DFT results

Compound & Space group & Theory & Cv (T = 50 K) [J/(mol K)] & Cv (T = 100 K) [J/(mol K)] & Cv (T = 200 K) [J/(mol K)] & Cv (T = 298 K) [J/(mol K)] & Cv (T = 600 K) [J/(mol K)] & Cv (T = 1000 K) [J/(mol K)] \\
\hline
BaLa₂MnSe₅ & I4/mcm & r2SCAN+rVV10 & 108.0 & 173.7 & 207.9 & 216.9 & 222.3 & 224.1 \\